DFT results

Calculations on I-42d ZnSnAs2(110) on F-43m CuI(110) with r2SCAN+rVV10 with dielectric-dependent hybrid r2SCAN band edges (remark: not checked against measurements) yield a VBM of the film relative to the substrate of 0.50 eV and a CBM of the film relative to the substrate of -1.81 eV.
With r2SCAN+rVV10, we obtain for Rh2BaSb (R-3m) a bare Drude plasma energy of 3.56 eV, a lowest of the three principal unscreened plasma energies of 1.57 eV, a lowest plasmon energy of 10.74 eV, a −ε′/ε″ (633 nm) of 0.04, an absorptance averaged over the solar spectrum in the opaque limit of 49 % and a luminous transmittance of a 10 nm thick film of 35 %.
With r2SCAN meta-GGA, we obtain for Al2InScN4 (P2/m) (under an applied pressure of 2 GPa) (remark: without LO-TO splitting) a highest phonon wavenumber at q = 0 (without LO–TO splitting) of 688 cm⁻¹.
Calculations on Rb2CsAs (Fm-3m) with DFT (PBEsol) yield an effective mass of electrons of 0.12 m₀.